First-principles data

[PBEsol+SOC] Fe4CoAl5 [P4/mmm]: magnetic moment = 0.26 μ_B/atom
[r2SCAN] ZrTi2Fe [P4/mmm]: magnetic moment = 0.02 μ_B/atom
[r2SCAN] Sc2Sb [I4/mmm]: magnetic moment = 0.46 μ_B/atom
[r2SCAN+rVV10] KBe2NpBr8 [R-3]: magnetic moment = 0.33 μ_B/atom
[r2SCAN+rVV10] TmTh2Pt2AgSn3 [Imm2] (remark: 4f moments left out): magnetic moment = 0.00 μ_B/atom
[r2SCAN] NiAl3Ge3 [P-3m1]: magnetic moment = 0.00 μ_B/atom
[r2SCAN+U] ScIrMo3O12 [R-3]: magnetic moment = 0.00 μ_B/atom
[r2SCAN] Sr4HfIr2TaO12 [P-1]: magnetic moment = 0.05 μ_B/atom
[BEEF-vdW] A15 Cr3Ga [Pm-3n]: magnetic moment = 0.00 μ_B/atom
[PBEsol] Sr2Cr3As2O2 [I-4m2], under biaxial strain of -2% in the (001) plane: magnetic moment = 0.38 μ_B/atom
[r2SCAN] K2Co3Se4 [Fmmm]: magnetic moment = 0.00 μ_B/atom
[MN15-L] Co7In [Fm-3m], pressurized to 7.5 GPa: magnetic moment = 1.55 μ_B/atom
[r2SCAN] YAg7Al5 [Imm2]: magnetic moment = 0.00 μ_B/atom
[r2SCAN] Co2RuSi2 [R3m]: magnetic moment = 0.32 μ_B/atom
[r2SCAN+rVV10] wadeite-type Tl2TiSi3O9: magnetic moment = 0.00 μ_B/atom
[r2SCAN+rVV10] LaBiOS2 [P2_1/m]: magnetic moment = 0.00 μ_B/atom